formula; space group; experiment; method; bulk modulus in the Reuss approximation at room temperature computed with a machine-learned force field [GPa]
PON; I-43m; PON (cristobalite-type, I-42d): bulk modulus 80 GPa (298 K, rough Birch-Murnaghan fit to all P-V data, including above the 12-20 GPa transition, synchrotron X-ray diffraction compression); a learned potential, Reuss's bound at 300 K, on a structure that the potential relaxed and DFT didn't; 13.9